{"formula": "Na4UO5", "sg": "I4/m", "case": "[001] axis strained uniaxially by +1.5%", "xc": "r2SCAN0", "theoretical band gap [eV]": 5.06}
{"formula": "LaTa3O9", "sg": "Pnma", "case": "T/K = 600", "xc": "DFT-r2SCAN", "isochoric heat capacity [MJ/(m³ K)]": 3.13}
{"formula": "Na2Sr3PuO6", "sg": "C2/m", "xc": "DFT-r2SCAN", "electron mass (at 9° from [101]) [m_e]": 9.3, "electron mass (along b) [m_e]": 26, "electron mass (at 9° from [10−1]) [m_e]": 32}
{"formula": "Nd3Tl5", "sg": "Cmcm", "xc": "DFT-r2SCAN", "unscreened plasma energy of free electrons [eV]": 2.74, "least unscreened plasma energy over polarisations [eV]": 2.52, "lowest plasmon [eV]": 11.18, "plasmonic quality −ε1/ε2 at 633 nm": 0.06, "sunlight absorbed by an opaque piece [%]": 41, "daylight through a 10 nm film [%]": 21}